Computed values

compound	space group	method	450 nm reflectance [%]	550 nm reflectance [%]	633 nm reflectance [%]	650 nm reflectance [%]
hexagonal Y3Ir2PtZn3	P-62m	r²SCAN	51	53	63	64
cubic MnFeNiAl	F-43m	r²SCAN	52	53	54	55
Mg2PdSi	P63/mmc	r²SCAN	50	52	53	52
tetragonal SrYNiO4	I4mm	r2SCAN+U	14	9	11	12
tetragonal In5SnBi	P4/mmm	r²SCAN	81	84	84	84
tetragonal WRuIr6	P4/mmm	r²SCAN	68	67	67	67
Er4Co3Ga16	P4/mmm	r²SCAN	57	57	58	58
tetragonal Mn2Ga5	P4/mbm	r²SCAN	50	57	61	61